rhombohedral ZrNbMoP3 (R3, no. 146) was studied in PET-MAD-S 1.6 (machine-learned potential), where its unit cell volume (hexagonal axes) equals 290.2 Å³, its number of atoms in the cell equals 18 and its volume per atom equals 16.12 Å³.

orthorhombic Cd4S2SeTe (Pmm2, no. 25) was studied in HSE06, where its unit cell volume equals 229.1 Å³ and its number of atoms in the cell equals 8.

monoclinic GaBi3SeTe5 (Pm, no. 6) was studied in rev-vdW-DF2, where its unit cell volume (10 atoms) equals 334.2 Å³ and its volume per atom equals 33.42 Å³.

monoclinic ZnIn2TeS3 (P2/m, no. 10) was studied in HSE06+D3, where its conventional cell volume equals 342.4 Å³ and its number of atoms in the cell equals 14.

orthorhombic FeZnSn8 (C222, no. 21) was studied in PBE, where its cell volume (20 atoms) equals 489.7 Å³.

Within LDA, graphite (C) (P63/mmc) is found to have a cell volume V of 34.38 Å³ and a number of atoms in the cell of 4.

Within rVV10, monoclinic PtV2SnS8 (P2/m, no. 10) is found to have a conventional cell volume of 238.7 Å³ and a number of formula units Z of 1.

Co3AgAl4 (P3m1) was studied in rVV10, where its unit cell volume (Z = 1) equals 112.2 Å³ and its volume per atom equals 14.02 Å³.

tetragonal Sc2Hf5ZrN8 (I4/mmm, no. 139) was studied in PBEsol, where its cell volume equals 362.8 Å³, its number of formula units Z equals 2 and its volume per atom equals 11.34 Å³.

orthorhombic BaSrZnBi2 (Cmc21, no. 36) was studied in PBEsol, where its volume of the unit cell equals 686.7 Å³ and its number of atoms in the cell equals 20.

Within GFN1-xTB (tight binding), tetragonal In4SbAs2P (P-42m, no. 111) is found to have a unit cell volume of 233.3 Å³ and a number of formula units Z of 1.

Within r²SCAN, triclinic Ta4Nb2Mo (P-1, no. 2) is found to have a unit-cell volume of 123.5 Å³ and a number of formula units Z of 1.

Within r2SCAN+rVV10, trigonal Dy2GeI2 (P-3m1, no. 164) is found to have a conventional cell volume (5 atoms) of 161.2 Å³.

inverse spinel MgFe2O4 (Imma, no. 74) was studied in r2SCAN+U, where its unit cell volume (Z = 4) equals 294.0 Å³.

Within r2SCAN+rVV10, Na2ScInS4 (P2/m) is found to have a unit cell volume (Z = 1) of 162.5 Å³.

Within PBEsol, tetragonal Hf2TiSi2 (P4/mbm, no. 127) is found to have a cell volume V of 167.9 Å³ and a number of atoms in the cell of 10.